Q: What does r2SCAN give for MoVW (Cm)?
A: The CIELAB lightness L* is 80, the a* value is 1, the colour coordinate b* is -1 and the C* (CIELAB color) is 1.

Q: What does r2SCAN give for PdRh₃Sn₂ (Cmmm)?
A: The CIELAB lightness L* is 80, the a* value is 1, the colour coordinate b* is 1 and the C* (CIELAB color) is 2.

Q: What does r2SCAN give for NiSb₂Zn (P-3m1)?
A: The CIELAB lightness L* is 83, the a* value is 4, the colour coordinate b* is 7 and the C* (CIELAB color) is 8.

Q: What does r2SCAN give for AmLi₃P₂ (P-3m1)?
A: The CIELAB lightness L* is 56, the a* value is 6, the colour coordinate b* is -4 and the C* (CIELAB color) is 7.

Task: estimate the r2SCAN result for CaMg₃Pd₂ (P6/mmm).
Answer: CIELAB lightness L* 90, a* value -4, colour coordinate b* 21 and C* (CIELAB color) 21

Task: estimate the r2SCAN result for AlIn₃Sr₂ (P3m1).
Answer: CIELAB lightness L* 86, a* value 0.00, colour coordinate b* 5 and C* (CIELAB color) 5

Task: estimate the r2SCAN result for H-phase AlNTi₂.
Answer: CIELAB lightness L* 74, a* value -3, colour coordinate b* -5 and C* (CIELAB color) 6

Q: What does r2SCAN give for AgCu₅S₄ (Pmmn)?
A: The CIELAB lightness L* is 46, the a* value is 0.00, the colour coordinate b* is -18 and the C* (CIELAB color) is 18.

Task: estimate the r2SCAN result for AuCu3-type Sn₃U.
Answer: CIELAB lightness L* 85, a* value 0.00, colour coordinate b* 3 and C* (CIELAB color) 3

Q: What does r2SCAN give for TiP-type AsHf?
A: The CIELAB lightness L* is 76, the a* value is 0.00, the colour coordinate b* is 13 and the C* (CIELAB color) is 13.

Q: What does r2SCAN give for Ir₂LaZn₉ (I4₁/amd)?
A: The CIELAB lightness L* is 80, the a* value is 1, the colour coordinate b* is 0.00 and the C* (CIELAB color) is 1.

Q: What does r2SCAN give for CoGaMg₂Sr (P4/mmm)?
A: The CIELAB lightness L* is 74, the a* value is 6, the colour coordinate b* is -3 and the C* (CIELAB color) is 7.

Task: estimate the r2SCAN result for La₂Pt₃Y₂ (I2₁3).
Answer: CIELAB lightness L* 81, a* value -4, colour coordinate b* 32 and C* (CIELAB color) 33

Q: What does r2SCAN give for RhSi₂SrZn (I-4m2)?
A: The CIELAB lightness L* is 65, the a* value is 1, the colour coordinate b* is -8 and the C* (CIELAB color) is 8.

Task: estimate the r2SCAN result for Fe₅Ni₄ (I4/mmm).
Answer: CIELAB lightness L* 84, a* value 0.00, colour coordinate b* 3 and C* (CIELAB color) 3

Q: What does r2SCAN give for Y3Ag3Al8 (Immm)?
A: The CIELAB lightness L* is 81, the a* value is 2, the colour coordinate b* is -1 and the C* (CIELAB color) is 2.